Simulation summary

Crystal	Symmetry	Case	Method	Result
NbPd₉Zn₂	P4/mmm	-	DFT (r2SCAN)	real part ε_1 of the complex permittivity for 633 nm light -5.7; imaginary part of the dielectric function at 633 nm 38
β-gallium(III) oxide	C2/m	Co incorporated on the Ga sublattice, most favourable growth environment for this defect, position 4i, (x, y, z) = (0.34, 0, 0.19)	r2SCAN with HSE06 band edges	energy of formation for net charge +1 with the electron chemical potential at the VBM -1.00 eV; energy of formation for net charge 0 with the electron chemical potential at the VBM 0.41 eV; energy of formation for net charge -1 with the electron chemical potential at the VBM 3.62 eV
YScSe₂	R3m	-	r2SCAN+rVV10	net magnetization 0.00 μB per atom
C₄H₆Cl₁₀Ge₄	P1̄	uniaxial ε_[010] = +1%, ε_⊥ = 0	rVV10	E(ε) − E(0) 0.133 meV atom⁻¹; uniaxial tensile stress (negative in compression) 0.207 GPa